Within SevenNet-0 (machine-learned potential), YTlS2 in R-3m is found to have a unit cell volume (hexagonal axes) of 320.9 Å³, a number of formula units Z of 3 and a volume per atom of 26.74 Å³.
Within rev-vdW-DF2, BiBaS2F in P4/nmm is found to have a volume of the unit cell of 254.3 Å³, a number of atoms in the cell of 10 and a volume per atom of 25.43 Å³.
Mn2Ba2As2N in C2/m was studied in MACE-MPA-0 (machine-learned potential), where its unit cell volume equals 304.2 Å³ and its number of atoms in the cell equals 14.
Within r2SCAN meta-GGA, Nb2FeCo in R-3m is found to have a cell volume V (hexagonal axes, 156 atoms) of 2254 Å³.